Calculated properties

Sc3GaO [Pm-3m, #221] | r2SCAN | energy released on reaction with solid magnesium: 0.00 eV per Mg atom | weight gain in the first step of magnesium uptake: 0.0 %